Within PET-MAD-S 1.6 (machine-learned potential), AgAlPt2F12 in P-1, No. 2 is found to have a unit cell volume of 207.2 Å³, a number of atoms in the cell of 16 and a volume per atom of 12.95 Å³.
Within HSE06, NbMo2 in Cmcm, No. 63 is found to have a unit cell volume (12 atoms) of 193.4 Å³.
BaH2B2O3 in P31m, No. 157 was studied in GGA-PBE, where its unit cell volume (Z = 1) equals 81.92 Å³.
Within HSE06, Ba2Sr3Au2O8 in Fmm2 is found to have a unit cell volume (Z = 4) of 965.2 Å³.
rock-salt indium mononitride was studied in GGA-PBEsol, where its unit cell volume equals 100.5 Å³, its number of atoms in the cell equals 8 and its volume per atom equals 12.57 Å³.
Nb3W in Fm-3m was studied in r²SCAN, where its unit cell volume equals 277.6 Å³, its number of atoms in the cell equals 16 and its volume per atom equals 17.35 Å³.
Within r²SCAN, Pd5Ni7 in Cmmm is found to have a unit cell volume of 303.4 Å³ and a number of atoms in the cell of 24.
Cs3Pd4Sn2 in P-6 was studied in r²SCAN+rVV10, where its unit cell volume equals 1057 Å³ and its number of formula units Z equals 3.
Within LDA, diamond-cubic germanium in Fd-3m, No. 227 is found to have a unit cell volume (8 atoms) of 174.9 Å³.
Within r²SCAN+rVV10, Si2Sb3 in P-3m1, No. 164 is found to have a unit cell volume of 2158 Å³ and a number of formula units Z of 16.
Within r²SCAN, Fe2Ni4SeS3 in Cm, No. 8 is found to have a unit cell volume of 249.0 Å³ and a number of atoms in the cell of 20.
Within r²SCAN, Li2CaSe2 in P-3m1, No. 164 is found to have a unit cell volume (Z = 1) of 105.8 Å³.
Within CHGNet 0.3.0 (machine-learned potential), double hexagonal close-packed lanthanum metal is found to have a unit cell volume of 151.0 Å³ and a number of atoms in the cell of 4.
HfPdCu4 in F-43m, No. 216 was studied in HSE06, where its unit cell volume (Z = 4) equals 326.3 Å³.
Within r²SCAN, PrCoGe2 in Cmcm, No. 63 is found to have a unit cell volume of 301.0 Å³ and a number of atoms in the cell of 16.
HfPd6Zn in P4/mmm, No. 123 was studied in SevenNet-0 (machine-learned potential), where its unit cell volume (Z = 1) equals 126.3 Å³.